DFT results

crystal  symmetry  theory  remark  total spin moment [μB per formula unit]
La24GaTi7O48  Cm  HSE06 hybrid DFT  the magnetic order is undecided  1.00